DFT results

According to r2SCAN, La4FeSb2S10 in Pbcm, No. 57 has a cell volume V of 1549 Å³ and a number of atoms in the cell of 68.